Simulation summary

LaAgRb2Br6 [Fm-3m]; hybrid DFT (HSE06); net magnetic moment 0.00 μB/formula unit
SnIn2ZnN4 [Pm]; DFT (r2SCAN); magnetic moment 0.00 μB per formula unit
CuMoS2 [P-3]; r2SCAN+rVV10; total spin moment 0.00 μB/formula unit
WC [Fm-3m]; DFT (r2SCAN); net magnetic moment 0.00 μB/formula unit
NiAu2F5 [Cmcm]; DFT (r2SCAN); net magnetic moment per formula unit 0.00 μB
Cs2SrMgBi2 [Pmc21]; r2SCAN+rVV10; net magnetic moment 0.00 μB per formula unit
TiAlO3 [P3m1]; PBE+D3(BJ) (remark: another spin order may be lower); total spin moment 0.99 μB/formula unit
SnPdTb [Pnma]; DFT (r2SCAN) (remark: 4f moments left out); magnetic moment 0.00 μB/formula unit
α-FeF3; r2SCAN+SOC (remark: not the ground state); magnetic moment 5.00 μB/formula unit
U2N2Te [I4/mmm]; r2SCAN+SOC; magnetic moment per formula unit 3.77 μB
Co3Be4S7 [I-4m2]; DFT (r2SCAN); total spin moment 0.00 μB per formula unit
SrCu6O4 [Pbcn]; r2SCAN+U; net magnetic moment 0.00 μB per formula unit
SbVP2Cl2 [P-6m2]; DFT (LDA); total magnetic moment per formula unit 0.00 μB
Co3Cr2F15 [Pnma]; r2SCAN+U; net moment per formula unit 0.00 μB
Al3V3NbHf2 [R-3m]; DFT (r2SCAN); magnetic moment 0.00 μB/formula unit
SnPtIrSiSb [P-3m1]; r2SCAN+rVV10; total spin moment 0.00 μB/formula unit